{"compound": "ordered Sn1.5Ge1.5Pb", "space_group": "R3m, no. 160", "method": "PET-OMAD-S (machine-learned potential)", "lowest zone-center optical phonon frequency (negative if imaginary) [cm⁻¹]": 24.51}
{"compound": "P-6m2 TaN(10-10) on R32 Ni3Se2(10-11)", "method": "r2SCAN+rVV10", "work of separation per unit area [J m-2]": 1.18, "shortest film–substrate distance [Å]": 2.01, "work function difference (film minus the substrate) [eV]": 0.73}
{"compound": "YSeCl", "space_group": "Pmmn", "method": "rev-vdW-DF2", "remark": "doubtful", "hole eff. mass (directional harmonic avg.) [m0]": 0.678}
{"compound": "Li2PbI4", "space_group": "C2/m, no. 12", "method": "r2SCAN shifted to the HSE06 gap+SOC", "refractive index at 589 nm at 5° to the c axis": 2.41, "refractive index nearly perpendicular to (100) at a wavelength of 589 nm": 2.57, "nb(589 nm)": 2.59}
{"compound": "SrHfO3 (strontium hafnium oxide)", "space_group": "Imma, no. 74", "system": "p-type carriers", "method": "HSE06+SOC", "largest ratio of power factor to scattering time at 300 K [×10¹⁰ W/(m K² s)]": 31, "largest ratio of power factor to scattering time at 600 K [×10¹⁰ W/(m K² s)]": 58, "largest ratio of power factor to scattering time at 900 K [×10¹⁰ W/(m K² s)]": 70}
{"compound": "Ta2Ru6C", "space_group": "Fm-3m, no. 225", "method": "r2SCAN meta-GGA", "average Bader volume of Ta [Å3]": 12.7, "average Bader volume of Ru [Å3]": 15.0, "average Bader volume of C [Å3]": 6.7}
{"compound": "Ba3SiO", "space_group": "Imma, no. 74", "method": "r2SCAN+SOC", "remark": "The undoped crystal's own electrons and holes change the coefficient by 10 μV/K or more up to 10¹⁸ per cm³ at 300 K, up to 10¹⁹ at 600 K and up to 10²⁰ at 900 K, and the second set's often at heavier doping and lower temperature too. Those values hang on the gap, and on giving electrons and holes the same relaxation time. r2SCAN usually makes a gap too narrow. HSE06 gives these bands a gap of 0.34 eV", "intrinsic conductivity per unit relaxation time (σ/τ) at T = 300 K [×10¹⁸ per Ω m s]": 0.021, "intrinsic conductivity per unit relaxation time (σ/τ) at T = 600 K [×10¹⁸ per Ω m s]": 0.45, "intrinsic conductivity per unit relaxation time (σ/τ) at T = 900 K [×10¹⁸ per Ω m s]": 1.8}
{"compound": "zircon-type samarium orthoarsenate", "system": "temperature: 600 K", "method": "r2SCAN meta-GGA", "lattice thermal conductivity along the a axis [W/(m·K)]": 4.9, "κL,b [W/(m·K)]": 4.9, "κ_lat (c axis) [W/(m·K)]": 6.3}
{"compound": "Cr3C2(001)/Rh(100) junction", "method": "r2SCAN+rVV10", "work of separation per unit area [J m-2]": 6.07, "shortest film–substrate distance [Å]": 2.15, "work function difference (film minus the substrate) [eV]": -0.25}
{"compound": "EuCrO4(100) slab", "space_group": "I4_1/amd, no. 141", "system": "d_slab = 3.6 Å", "method": "SOGGA", "work function φ [eV]": 4.26}
{"compound": "B2 RuGa", "space_group": "Pm-3m", "method": "r2SCAN meta-GGA", "temperature coefficient of resistivity at 300 K [% per K]": 0.35, "77 K resistivity [μΩ·cm]": 1.8, "resistivity of a 8 nm nanowire along the most favorable of the three axes at 300 K [μΩ·cm]": 16, "current-weighted MFP at 300 K [nm]": 6.0, "Drude relaxation time at 300 K [fs]": 8.0, "κel at 300 K from the Wiedemann–Franz relation [W/(m·K)]": 70}
{"compound": "La3RuSb", "space_group": "Pm-3m, no. 221", "method": "r2SCAN meta-GGA", "N(E) within ~0.2 eV of EF [states/eV per atom]": 0.831}
{"compound": "CaEu(CN2)Br2", "space_group": "Cm", "method": "r2SCAN meta-GGA", "C46 [GPa]": 4.4}
{"compound": "LiCrCl4", "space_group": "Imma, no. 74", "method": "r2SCAN+U", "energy above the convex hull [meV atom⁻¹]": 28, "density ρ [g/cm³]": 2.57}
{"compound": "IrMn2Al3", "space_group": "P4/mmm, no. 123", "method": "WC", "N(E) within ~0.2 eV of EF [states/eV per atom]": 0.666, "spin polarization ratio near the Fermi energy [%]": -76.83, "largest on-site spin moment [Bohr magnetons]": 1.711, "magnetocrystalline anisotropy energy (positive for an easy axis) [meV atom⁻¹]": 0.032, "magnetocrystalline anisotropy constant K (K > 0 for an easy axis) [MJ/m³]": 0.401, "orbital moment m_orb of the most strongly magnetic element [Bohr magnetons]": 0.052}
{"compound": "FeNiRh2", "space_group": "I4/mmm", "method": "r2SCAN meta-GGA", "unscreened Drude plasma frequency ħω_p [eV]": 4.06, "localized surface plasmon resonance quality factor −ε1/ε2 at 633 nm": 0.51, "solar absorptance at zero transmittance [%]": 26, "fraction of daylight transmitted by a 10-nm-thick film [%]": 11, "mean imaginary dielectric constant ε₂ due to interband transitions at wavelengths of 800 to 2500 nm": 91}
{"compound": "Ti6NbAl3", "space_group": "P21/m", "method": "r2SCAN meta-GGA", "max. atomic-sphere spin moment ms [Bohr magnetons]": 0.97}
{"compound": "AlGaN2(010) [wurtzite (10-10)]/ScNbO4(010) interface", "method": "r2SCAN+rVV10 with HSE06 band edges", "hole barrier from the film into the substrate [eV]": 1.70, "electron barrier from the substrate into the film [eV]": 0.953}
{"compound": "HfNiSb", "space_group": "F-43m", "method": "r2SCAN meta-GGA", "unscreened Drude plasma frequency ħω_p [eV]": 4.81, "lowest plasmon frequency [eV]": 17.97, "solar absorptance at zero transmittance [%]": 56, "fraction of daylight transmitted by a 10-nm-thick film [%]": 39, "mean imaginary dielectric constant ε₂ due to interband transitions at wavelengths of 800 to 2500 nm": 6.4}
{"compound": "Tl2Ba2CuO6", "space_group": "I4/mmm", "method": "r2SCAN+U", "energy above the convex hull [meV atom⁻¹]": 1, "density ρ [g/cm³]": 7.91, "formation energy with SOC [eV/atom]": -1.656, "experiment": "density 8.06 g/cm³"}
{"compound": "CsSnI3", "space_group": "P4/mbm", "system": "(100) surface, ending in I over CsSnI", "method": "r2SCAN+rVV10", "mean tensile surface stress (τ11 + τ22)/2 [N/m]": 0.1}
{"compound": "Li2FeOsO6", "space_group": "R3, no. 146", "method": "r2SCAN+U", "magnetic moment at the Fe site [Bohr magnetons]": 3.86, "magnetic moment at the Os site [Bohr magnetons]": -0.37}
{"compound": "Hf2VPd", "space_group": "P4/mmm", "method": "r2SCAN meta-GGA", "enthalpy of formation [eV/atom]": -0.37}
{"compound": "MnNiV2O7", "space_group": "C2", "method": "PBE0", "remark": "not the ground state", "calculated energy gap [eV]": 2.58}